{"compound": "trigonal ZnTiTeO6", "space_group": "P-31c, No. 163", "system": "at 600 K", "method": "r²SCAN", "κ_L,a [W/(m·K)]": 2.0, "lattice contribution to the b-axis thermal conductivity [W/(m·K)]": 2.0, "phonon thermal conductivity parallel to c [W/(m·K)]": 1.6}
{"compound": "Ca3TeO6", "space_group": "P21/c", "system": "O vacancy, site 4e at 0.17 0.18 0.45", "method": "r²SCAN with HSE06 band edges", "remark": "further charges may be stable", "charge-state transition level (+2/0) referenced to the VBM [eV]": 2.44, "charge-state transition level (+2/0) under the CBM [eV]": 3.02}
{"compound": "orthorhombic EuAg2SnS4", "space_group": "I222, No. 23", "method": "r²SCAN", "E_hull [meV/atom]": 42, "atomisation energy per atom [eV atom⁻¹]": 3.72, "ρ [g cm⁻³]": 5.41, "SOC-corrected formation energy [eV atom⁻¹]": -0.841}
{"compound": "rhombohedral Mg2NCl", "space_group": "R-3m, No. 166", "system": "(0001) slab", "method": "r²SCAN", "remark": "may be polar", "surface energy [J/m2]": 1.61}
{"compound": "LaRhAuGe2", "space_group": "P4/nmm", "method": "r²SCAN", "DOS at E_F [per eV per atom]": 0.45}
{"compound": "tetragonal Cd2SnGeP4", "space_group": "I-4, No. 82", "system": "vacancy on the P sublattice", "method": "r²SCAN with HSE06 band edges", "number of unpaired spins in charge state +1": 0.00, "number of unpaired spins in charge state 0": 1, "number of unpaired spins in charge state -1": 0.00}
{"compound": "AgSc–a-SiO2 interface", "method": "r²SCAN", "remark": "a learned potential made the glass", "metal gate effective work function [eV]": 3.387, "electrode work function (WF) after interface cleavage [eV]": 3.154}
{"compound": "NiRh4Ga3", "space_group": "Pmmm", "method": "r²SCAN", "bare plasma frequency ω_pl [eV]": 3.61, "Fermi velocity v_F (rms) [×10⁵ m/s]": 4.63, "interconnect figure of merit ρλ [×10⁻¹⁶ Ω m²]": 21.2, "ω_p,min [eV]": 3.25, "maximum Drude plasma frequency [eV]": 4.09, "resistivity scaling figure of merit ρλ for the best axis [×10⁻¹⁶ Ω m²]": 15.1}